Simulation summary

compound & space group & functional & result \\
\hline
trigonal ZnMnIrO$_6$ & P$\bar{3}$1c & r2SCAN+U & 3d orbital population per Zn atom (occupied states) 9.9; occupied Zn 3d band center relative to the valence band maximum -4.82 eV; 3d orbital population per Mn atom (occupied states) 4.8; occupied Mn 3d band center relative to the valence band maximum -4.28 eV; 5d orbital population per Ir atom (occupied states) 6.1; occupied Ir 5d band center relative to the valence band maximum -4.89 eV \\
orthorhombic NbCuGa & Amm2 & r²SCAN & 4p orbital population per Ga atom (occupied states) 2.4; occupied Ga 4p band center relative to the Fermi level -3.85 eV \\
HgWCl6 & C2/m & r2SCAN+U+rVV10 & 5d orbital population per Hg atom (occupied states) 10; occupied Hg 5d band center relative to the valence band maximum -6.29 eV; 5d orbital population per W atom (occupied states) 4.3; 3p orbital population per Cl atom (occupied states) 5.4; occupied Cl 3p band center relative to the valence band maximum -3.34 eV \\
monoclinic Rb$_3$PbCr$_2$Br$_9$ & Cm & r2SCAN+U+rVV10 & 4p orbital population per Rb atom (occupied states) 6.0; occupied Rb 4p band center relative to the valence band maximum -11.05 eV; 6s orbital population per Pb atom (occupied states) 1.9; occupied Pb 6s band center relative to the valence band maximum -7.68 eV; 6p orbital population per Pb atom (occupied states) 1.5; 3d orbital population per Cr atom (occupied states) 4.6 \\
GdIn3 & Pm-3m & r²SCAN & 5d orbital population per Gd atom (occupied states) 2.5; occupied Gd 5d band center relative to the Fermi level -2.22 eV; 4f orbital population per Gd atom (occupied states) 7.0; occupied Gd 4f band center relative to the Fermi level -5.59 eV; 5s orbital population per In atom (occupied states) 1.1; occupied In 5s band center relative to the Fermi level -5.45 eV \\
orthorhombic BaInGa$_2$Ge & Imm2 & r²SCAN & 5p orbital population per Ba atom (occupied states) 5.9; occupied Ba 5p band center relative to the Fermi level -14.32 eV; 5s orbital population per In atom (occupied states) 1.2; occupied In 5s band center relative to the Fermi level -5.85 eV; 5p orbital population per In atom (occupied states) 2.0; occupied In 5p band center relative to the Fermi level -4.02 eV \\
orthorhombic YCrSb$_3$ & Pbcm & r²SCAN & 5p orbital population per Sb atom (occupied states) 3.5; occupied Sb 5p band center relative to the Fermi level -3.11 eV \\
monoclinic TlBrF & Pm & r2SCAN+rVV10 & 6s orbital population per Tl atom (occupied states) 1.4; occupied Tl 6s band center relative to the valence band maximum -3.71 eV; 6p orbital population per Tl atom (occupied states) 0.6; occupied Tl 6p band center relative to the valence band maximum -2.92 eV; 4p orbital population per Br atom (occupied states) 5.2; occupied Br 4p band center relative to the valence band maximum -1.54 eV \\
trigonal Ca$_2$(OH)$_2$BrCl & P3m1 & r²SCAN & 3p orbital population per Cl atom (occupied states) 5.8; occupied Cl 3p band center relative to the valence band maximum -1.97 eV \\
CsInO2 & I-42d & r²SCAN & 5p orbital population per Cs atom (occupied states) 5.9; occupied Cs 5p band center relative to the valence band maximum -7.01 eV; 5s orbital population per In atom (occupied states) 0.6; occupied In 5s band center relative to the valence band maximum -4.06 eV; 5p orbital population per In atom (occupied states) 0.9; occupied In 5p band center relative to the valence band maximum -2.44 eV \\
orthorhombic Ca$_6$GaSi$_2$ & Immm & r²SCAN & 4s orbital population per Ga atom (occupied states) 1.7; occupied Ga 4s band center relative to the Fermi level -5.35 eV; 4p orbital population per Ga atom (occupied states) 3.5; occupied Ga 4p band center relative to the Fermi level -0.85 eV; 3p orbital population per Si atom (occupied states) 4.0; occupied Si 3p band center relative to the Fermi level -1.69 eV \\
tetragonal La$_2$Cd$_2$AsPO$_2$ & P4mm & r²SCAN & 4s orbital population per As atom (occupied states) 1.8; occupied As 4s band center relative to the valence band maximum -10.47 eV; 4p orbital population per As atom (occupied states) 4.4; occupied As 4p band center relative to the valence band maximum -2.17 eV; 3p orbital population per P atom (occupied states) 4.4; occupied P 3p band center relative to the valence band maximum -2.31 eV \\
triclinic C$_{18}$H$_{22}$N$_4$O$_8$ & P$\bar{1}$ & r2SCAN+rVV10 & 2p orbital population per C atom (occupied states) 2.6; occupied C 2p band center relative to the valence band maximum -5.16 eV; 1s orbital population per H atom (occupied states) 0.6; occupied H 1s band center relative to the valence band maximum -6.85 eV; 2p orbital population per O atom (occupied states) 4.7; occupied O 2p band center relative to the valence band maximum -4.00 eV \\
orthorhombic SrPd$_5$Sb$_2$ & Immm & r²SCAN & 4d orbital population per Pd atom (occupied states) 9.4; occupied Pd 4d band center relative to the Fermi level -2.93 eV; 5s orbital population per Sb atom (occupied states) 1.6; occupied Sb 5s band center relative to the Fermi level -10.15 eV; 5p orbital population per Sb atom (occupied states) 3.5; occupied Sb 5p band center relative to the Fermi level -3.91 eV \\
tetragonal AgBiW$_2$O$_8$ (silver bismuth tungstate) & I$\bar{4}$ & r²SCAN & 4d orbital population per Ag atom (occupied states) 9.9; occupied Ag 4d band center relative to the valence band maximum -0.65 eV; 6s orbital population per Bi atom (occupied states) 1.8; occupied Bi 6s band center relative to the valence band maximum -8.68 eV; 6p orbital population per Bi atom (occupied states) 1.1; occupied Bi 6p band center relative to the valence band maximum -5.03 eV \\
orthorhombic CaCuZn & Pnma & r²SCAN & 3d orbital population per Cu atom (occupied states) 9.9; occupied Cu 3d band center relative to the Fermi level -3.01 eV; 3d orbital population per Zn atom (occupied states) 10; occupied Zn 3d band center relative to the Fermi level -7.35 eV \\